Simulation summary

crystal	symmetry	system	functional	remark	result
MgO	Fm-3m	Na on Mg's site next to interstitial H	HSE06	-	defect magnetic moment μ in the q = 0 state 0 μ_B; defect magnetic moment μ in the q = -2 state 0 μ_B
HfZrO4	Pc, no. 7	Ta at the Hf position paired with a vacancy on the O sublattice (Ta(Hf)–V(O)), an ordered alloy	HSE06	-	defect magnetic moment μ in the q = +3 state 0 μ_B; defect magnetic moment μ in the q = +1 state 0 μ_B; defect magnetic moment μ in the q = 0 state 1 μ_B; defect magnetic moment μ in the q = -1 state 0 μ_B; defect magnetic moment μ in the q = -2 state 1 μ_B; defect magnetic moment μ in the q = -3 state 0 μ_B
ferroelectric orthorhombic HfO2	-	N at the O position paired with N at the O position (N(O)–N(O))	HSE06	another spin is within 0.1 eV	defect magnetic moment μ in the q = +2 state 0 μ_B
diamond-cubic Ge	-	substitutional B paired with substitutional Sb (B(Ge)–Sb(Ge))	HSE06	-	defect magnetic moment μ in the q = 0 state 0 μ_B
tetragonal SnO	-	In at the Sn position paired with Y at the Sn position (In(Sn)–Y(Sn))	HSE06	-	defect magnetic moment μ in the q = 0 state 0 μ_B
rutile (TiO2)	-	Mg at the Ti position paired with a vacancy on the O sublattice (Mg(Ti)–V(O))	HSE06	sensitive to the host's soft mode	defect magnetic moment μ in the q = 0 state 0 μ_B; defect magnetic moment μ in the q = -1 state 1 μ_B
diamond cubic Si	Fd-3m	interstitial N	HSE06	-	defect magnetic moment μ in the q = +1 state 0 μ_B; defect magnetic moment μ in the q = 0 state 1 μ_B; defect magnetic moment μ in the q = -1 state 0 μ_B
molybdenite (MoS2)	P63/mmc, no. 194	C at the S position paired with Se at the S position (C(S)–Se(S))	HSE06	-	defect magnetic moment μ in the q = 0 state 0 μ_B
rhombohedral LaAlO3	R-3c, no. 167	N at the O position paired with Si at the Al position (N(O)–Si(Al))	HSE06	-	defect magnetic moment μ in the q = +4 state 0 μ_B; defect magnetic moment μ in the q = +1 state 1 μ_B; defect magnetic moment μ in the q = 0 state 0 μ_B
β-Ga2O3	C2/m	C on O's site next to Li on Ga's site	HSE06	C_O–Li_Ga(-1) has rearranged away from the named sites	defect magnetic moment μ in the q = -1 state 1 μ_B
hafnon (HfSiO4)	-	F at the O position paired with P at the Si position (F(O)–P(Si))	HSE06	-	defect magnetic moment μ in the q = +2 state 0 μ_B; defect magnetic moment μ in the q = 0 state 0 μ_B; defect magnetic moment μ in the q = -4 state 0 μ_B
monoclinic ZrO2	P21/c, no. 14	Nb at the Zr position paired with Sr at the Zr position (Nb(Zr)–Sr(Zr))	HSE06	the host may rearrange around Nb_Zr–Sr_Zr(+1)	defect magnetic moment μ in the q = +1 state 0 μ_B
wurtzite GaN	P63mc, no. 186	C at the Ga position paired with F at the N position (C(Ga)–F(N))	HSE06	-	defect magnetic moment μ in the q = +3 state 0 μ_B; defect magnetic moment μ in the q = +2 state 1 μ_B; defect magnetic moment μ in the q = 0 state 1 μ_B